{"compound": "Ba3V2O8", "space_group": "R-3m", "system": "at 4 GPa", "method": "DFT-r2SCAN", "min. optical phonon freq. at Γ (imag. as negative) [1/cm]": 48.81, "mean high-frequency relative permittivity": 3.783, "direction-averaged n(0)": 1.945, "linear birefringence (e-ray index minus o-ray index)": 0.013}
{"compound": "VGa intermetallic", "space_group": "Cmcm", "method": "DFT-PBEsol", "min. optical phonon freq. at Γ (imag. as negative) [1/cm]": 38.13}
{"compound": "palladium titanium telluride (PdTi2Te4)", "space_group": "C2/m", "method": "PET-OMat-S (machine-learned potential)", "min. optical phonon freq. at Γ (imag. as negative) [1/cm]": 65.10}
{"compound": "Na2CuBi intermetallic", "space_group": "Cmcm", "method": "DFT-r2SCAN", "min. optical phonon freq. at Γ (imag. as negative) [1/cm]": 49.39}
{"compound": "hexagonal lanthana", "space_group": "P-3m1", "system": "uniaxial strain ∥ [1-100]: +1.5%", "method": "DFT-PBEsol", "min. optical phonon freq. at Γ (imag. as negative) [1/cm]": 102.9, "mean high-frequency relative permittivity": 4.889, "direction-averaged n(0)": 2.211, "expt.": "unstrained La2O3 (P-3m1): electronic permittivity = 4 (refractive index squared), refractive index = 2.03 (at 589 nm, only one index listed)"}
{"compound": "Li2ZrCl6", "space_group": "R-3", "method": "optB88-vdW", "min. optical phonon freq. at Γ (imag. as negative) [1/cm]": 90.90}
{"compound": "ZnHg2MgCd2S6", "space_group": "Cm", "system": "(001) plane strained biaxially by -3%, remaining dimensions unchanged", "method": "DFT-PBEsol", "min. optical phonon freq. at Γ (imag. as negative) [1/cm]": 14.06}
{"compound": "Pt2CuIn", "space_group": "I4/mmm", "method": "DFT-PBEsol", "min. optical phonon freq. at Γ (imag. as negative) [1/cm]": 98.90, "phonon contribution to the basal-plane electrical resistivity at room temperature [μΩ cm]": 4.445, "e-ph resistivity at room temperature (I ∥ c) [μΩ cm]": 2.616, "electron-phonon coupling strength λ": 0.146, "electron mean free path at room temperature [nm]": 30.09}
{"compound": "Sc2SbTe", "space_group": "P4/mmm", "method": "DFT-HSE06", "min. optical phonon freq. at Γ (imag. as negative) [1/cm]": 50.11}
{"compound": "Y3Ag2Al", "space_group": "P-3m1", "method": "PET-OMat-S (machine-learned potential)", "min. optical phonon freq. at Γ (imag. as negative) [1/cm]": 55.75}
{"compound": "YbPdCu4 intermetallic", "space_group": "F-43m", "method": "DFT-r2SCAN", "min. optical phonon freq. at Γ (imag. as negative) [1/cm]": 96.68}
{"compound": "Fe3Cu4Ga intermetallic", "space_group": "P4/mmm", "method": "DFT-r2SCAN", "min. optical phonon freq. at Γ (imag. as negative) [1/cm]": 120.5}
{"compound": "barium strontium vanadium oxide (Ba2SrV2O8)", "space_group": "R-3m", "method": "PET-OMat-S+D3(BJ) (machine-learned potential)", "min. optical phonon freq. at Γ (imag. as negative) [1/cm]": -35.41}
{"compound": "cesium cadmium chloride", "space_group": "P6_3/mmc", "method": "DFT-PBEsol", "min. optical phonon freq. at Γ (imag. as negative) [1/cm]": 18.06, "mean high-frequency relative permittivity": 3.100, "direction-averaged n(0)": 1.761, "linear birefringence (e-ray index minus o-ray index)": 0.060}
{"compound": "calcium magnesium telluride (Ca4MgTe5)", "space_group": "R-3m", "method": "DFT-PBEsol", "min. optical phonon freq. at Γ (imag. as negative) [1/cm]": 44.79}
{"compound": "ordered Ba1.5Sr0.5Ag2S3", "space_group": "Cm", "method": "DFT-r2SCAN", "min. optical phonon freq. at Γ (imag. as negative) [1/cm]": 38.82}
{"compound": "Ta2CTe2", "space_group": "R-3m", "method": "r2SCAN+D3(BJ)", "min. optical phonon freq. at Γ (imag. as negative) [1/cm]": 79.30}
{"compound": "potassium cadmium tin sulfide (K2CdSnS4)", "space_group": "I-4", "system": "under 2 GPa", "method": "r2SCAN+D3(BJ)-ATM", "min. optical phonon freq. at Γ (imag. as negative) [1/cm]": 56.83, "mean high-frequency relative permittivity": 4.432, "direction-averaged n(0)": 2.105, "linear birefringence (e-ray index minus o-ray index)": -0.131}
{"compound": "B4NP3", "space_group": "P3m1", "method": "GFN1-xTB (tight binding)", "min. optical phonon freq. at Γ (imag. as negative) [1/cm]": 153.9}
{"compound": "rutile tin dioxide", "space_group": "P4_2/mnm", "system": "under biaxial strain of +0.75% in the (100) plane", "method": "DFT-PBEsol", "min. optical phonon freq. at Γ (imag. as negative) [1/cm]": 106.8}
{"compound": "Rh2ZnIn intermetallic", "space_group": "P4/mmm", "method": "PET-MAD-S 1.6 (machine-learned potential)", "min. optical phonon freq. at Γ (imag. as negative) [1/cm]": 130.4}
{"compound": "nickel palladium germanide (Ni2PdGe)", "space_group": "P4/mmm", "method": "DFT-PBEsol", "min. optical phonon freq. at Γ (imag. as negative) [1/cm]": 103.2}
{"compound": "SiGe", "space_group": "Amm2", "system": "on the lattice of SiSn", "method": "DFT (LDA)", "min. optical phonon freq. at Γ (imag. as negative) [1/cm]": 83.30}
{"compound": "NbPd4 intermetallic", "space_group": "I4/m", "method": "PET-OMat-S (machine-learned potential)", "min. optical phonon freq. at Γ (imag. as negative) [1/cm]": 127.0}
{"compound": "InGdPtGe2", "space_group": "I-4m2", "method": "SevenNet-l3i5 (machine-learned potential)", "min. optical phonon freq. at Γ (imag. as negative) [1/cm]": 27.34}
{"compound": "ScSr2PO6", "space_group": "I4/mmm", "system": "same cell size and shape as Sr2ScSbO6", "method": "DFT-r2SCAN", "min. optical phonon freq. at Γ (imag. as negative) [1/cm]": -140.7, "mean high-frequency relative permittivity": 4.160, "direction-averaged n(0)": 2.039, "linear birefringence (e-ray index minus o-ray index)": -0.004}
{"compound": "antifluorite lithium telluride", "space_group": "Fm-3m", "system": "(001) plane strained biaxially by -1.5%, remaining dimensions unchanged", "method": "SevenNet-0 (machine-learned potential)", "min. optical phonon freq. at Γ (imag. as negative) [1/cm]": 219.7}
{"compound": "ordered YAgSe1.5S0.5", "space_group": "Cm", "system": "under 4 GPa", "method": "DFT-PBEsol", "min. optical phonon freq. at Γ (imag. as negative) [1/cm]": 59.47, "mean high-frequency relative permittivity": 9.109, "direction-averaged n(0)": 3.018}
{"compound": "Al3N2As", "space_group": "I-4m2", "method": "HISS", "min. optical phonon freq. at Γ (imag. as negative) [1/cm]": 154.8}
{"compound": "Ti3S3Se2Te", "space_group": "R3", "method": "r2SCAN+D3(BJ)", "min. optical phonon freq. at Γ (imag. as negative) [1/cm]": 102.3}
{"compound": "Fe2NiPb intermetallic", "space_group": "F-43m", "method": "DFT-PBEsol", "min. optical phonon freq. at Γ (imag. as negative) [1/cm]": 157.9}
{"compound": "YAu2Si2", "space_group": "I4/mmm", "system": "on the lattice of YCu2Si2", "method": "PET-OMat-S (machine-learned potential)", "min. optical phonon freq. at Γ (imag. as negative) [1/cm]": 77.74}